According to r2SCAN+rVV10, SeBr4 (space group I-43m) has a volume of the unit cell (Z = 8) of 1237 Å³ and a volume per atom of 30.93 Å³.

At the DFT (PBEsol) level, cubic Pb (elemental lead) (space group Fm-3m, No. 225) shows a volume of the unit cell of 119.9 Å³ and a number of atoms in the cell of 4.

According to HSE03, rhombohedral Sn₅Si₃C₂ (space group R3m, No. 160) has a volume of the unit cell (hexagonal axes, 30 atoms) of 607.7 Å³.

At the DFT (r2SCAN) level, orthorhombic CaAu₅Zn₂ (space group Immm, No. 71) shows a volume of the unit cell (16 atoms) of 309.1 Å³.

According to r2SCAN+rVV10, triclinic In₃Sn(PF₆)₃Cl₂ (space group P1, No. 1) has a volume of the unit cell of 446.6 Å³ and a number of formula units Z of 1.

According to LAK, cubic SrLaAgGe (space group F-43m, No. 216) has a volume of the unit cell of 464.8 Å³ and a number of atoms in the cell of 16.

According to DFT (r2SCAN), monoclinic Hf₂Rh₃Zn₂ (space group C2/m, No. 12) has a volume of the unit cell of 224.4 Å³ and a number of formula units Z of 2.

At the DFT (r2SCAN) level, K2MgAs2O7 (space group P-421m) shows a volume of the unit cell of 390.7 Å³ and a number of formula units Z of 2.

According to DFT (r2SCAN), hexagonal PdSn (space group P6₃/mmc, No. 194) has a volume of the unit cell (4 atoms) of 80.48 Å³.

According to PET-MAD-S 1.6 (machine-learned potential), orthorhombic Ti₃Ta₂NbGeSi₂ (space group Amm2, No. 38) has a volume of the unit cell (18 atoms) of 286.4 Å³.

According to DFT (r2SCAN), monoclinic La₂MnIrN₄ (space group P2₁/m, No. 11) has a volume of the unit cell of 240.0 Å³ and a number of atoms in the cell of 16.

At the DFT (r2SCAN) level, Y2Pt2In (space group P4/mbm) shows a volume of the unit cell of 219.9 Å³, a number of formula units Z of 2 and a volume per atom of 21.99 Å³.

At the r2SCAN+rVV10 level, monoclinic LiHCO₃ (lithium hydrogen carbonate) (space group P2₁, No. 4) shows a volume of the unit cell of 108.0 Å³ and a number of atoms in the cell of 12.

According to DFT (r2SCAN), orthorhombic La₄SiO₈ (space group Pnma, No. 62) has a volume of the unit cell (52 atoms) of 802.9 Å³.

At the DFT (r2SCAN) level, monoclinic Ti₁₆GeSi₃₁ (space group C2, No. 5) shows a volume of the unit cell of 1346 Å³ and a number of formula units Z of 2.

According to rVV10, rhombohedral Tl₂S (dithallium sulfide) (space group R3, No. 146) has a volume of the unit cell (hexagonal axes, Z = 27) of 2484 Å³.

According to DFT (r2SCAN), trigonal Sc₂Zr₂MoTc₇ (space group P3m1, No. 156) has a volume of the unit cell (Z = 1) of 204.6 Å³.

At the DFT-LDA level, trigonal MoHfP₂ (space group P-3m1, No. 164) shows a volume of the unit cell of 61.34 Å³ and a number of atoms in the cell of 4.

At the AM05 level, ScZrRuIn (space group P4mm) shows a volume of the unit cell of 75.89 Å³, a number of formula units Z of 1 and a volume per atom of 18.97 Å³.

According to rVV10, trigonal TiNbSe₂Te₂ (space group P3m1, No. 156) has a volume of the unit cell (Z = 1) of 152.0 Å³ and a volume per atom of 25.34 Å³.

At the r2SCAN+rVV10 level, rhombohedral ZrHCl (space group R-3m, No. 166) shows a volume of the unit cell (hexagonal axes) of 273.2 Å³ and a number of atoms in the cell of 18.

According to r2SCAN+rVV10, cubic GeSb₄Se₈ (space group F-43m, No. 216) has a volume of the unit cell of 1523 Å³, a number of formula units Z of 4 and a volume per atom of 29.28 Å³.

At the DFT (r2SCAN) level, CaWON2 (space group P1) shows a volume of the unit cell (10 atoms) of 130.3 Å³ and a volume per atom of 13.03 Å³.

According to r2SCAN+rVV10, monoclinic KGd(CO₃)₂ (space group C2/c, No. 15) has a volume of the unit cell (Z = 4) of 522.8 Å³.